DFT results

- Sn2Se2S (Cmc21): r²SCAN+rVV10 5s orbital population per Sn atom (occupied states) 1.7, band center ε_5s − E_F of occupied Sn states -6.28 eV, 5p orbital population per Sn atom (occupied states) 1.9, 4p orbital population per Se atom (occupied states) 4.3, band center ε_4p − E_F of occupied Se states -3.26 eV, 3p orbital population per S atom (occupied states) 4.5
- C7H4ClFO (P21/c): r²SCAN+rVV10 3p orbital population per Cl atom (occupied states) 5.1, occupied Cl 3p band centre relative to the VBM -2.19 eV, 2p orbital population per F atom (occupied states) 5.3, occupied F 2p band centre relative to the VBM -5.55 eV
- Mg6CoTe2 (P-62m): r²SCAN 3d orbital population per Co atom (occupied states) 8.4, occupied Co 3d band centre relative to the VBM -1.12 eV, 5s orbital population per Te atom (occupied states) 1.9, occupied Te 5s band centre relative to the VBM -12.21 eV, 5p orbital population per Te atom (occupied states) 5.3, occupied Te 5p band centre relative to the VBM -3.86 eV
- Al3BC (P63/mmc): r²SCAN 3p orbital population per Al atom (occupied states) 1.6, 2p orbital population per B atom (occupied states) 3.2, occupied B 2p band centre relative to the VBM -3.26 eV, 2p orbital population per C atom (occupied states) 3.9, occupied C 2p band centre relative to the VBM -4.22 eV
- PtTe (Cmcm): r²SCAN 5d orbital population per Pt atom (occupied states) 8.9, band center ε_5d − E_F of occupied Pt states -3.41 eV, 5s orbital population per Te atom (occupied states) 1.9, band center ε_5s − E_F of occupied Te states -12.00 eV, 5p orbital population per Te atom (occupied states) 4.0, band center ε_5p − E_F of occupied Te states -4.08 eV
- Y4GeTe4 (C2/m): r²SCAN+rVV10 4d orbital population per Y atom (occupied states) 1.9, 4s orbital population per Ge atom (occupied states) 1.4, band center ε_4s − E_F of occupied Ge states -7.85 eV, 4p orbital population per Ge atom (occupied states) 3.4, band center ε_4p − E_F of occupied Ge states -1.38 eV, 5s orbital population per Te atom (occupied states) 1.7
- CsGaHP3O10 (C2): r²SCAN 1s orbital population per H atom (occupied states) 0.4, occupied H 1s band centre relative to the VBM -7.18 eV, 3p orbital population per P atom (occupied states) 1.1, occupied P 3p band centre relative to the VBM -5.42 eV, 2p orbital population per O atom (occupied states) 5.0, occupied O 2p band centre relative to the VBM -2.86 eV
- La3NiRh2InSn2 (Amm2): r²SCAN 5s orbital population per Sn atom (occupied states) 1.3, band center ε_5s − E_F of occupied Sn states -7.54 eV, 5p orbital population per Sn atom (occupied states) 2.8, band center ε_5p − E_F of occupied Sn states -2.64 eV
- MnHC2O3 (P21/c): r²SCAN 3d orbital population per Mn atom (occupied states) 5.2, occupied Mn 3d band centre relative to the VBM -2.06 eV, 1s orbital population per H atom (occupied states) 0.3, occupied H 1s band centre relative to the VBM -7.78 eV, 2p orbital population per C atom (occupied states) 2.2, occupied C 2p band centre relative to the VBM -7.34 eV
- Ca3CmTi4O12 (Pm): r²SCAN+U 2p orbital population per O atom (occupied states) 5.0, band center ε_2p − E_F of occupied O states -5.37 eV
- SnPO4 (C2/m): r²SCAN 5s orbital population per Sn atom (occupied states) 1.3, occupied Sn 5s band centre relative to the VBM -4.36 eV, 5p orbital population per Sn atom (occupied states) 0.8, occupied Sn 5p band centre relative to the VBM -5.26 eV, 3p orbital population per P atom (occupied states) 1.1, occupied P 3p band centre relative to the VBM -5.63 eV
- Sr2P4O12·6H2O (P-1): r²SCAN 1s orbital population per H atom (occupied states) 0.4, occupied H 1s band centre relative to the VBM -6.05 eV, 3p orbital population per P atom (occupied states) 1.1, occupied P 3p band centre relative to the VBM -5.23 eV, 2p orbital population per O atom (occupied states) 5.0, occupied O 2p band centre relative to the VBM -2.63 eV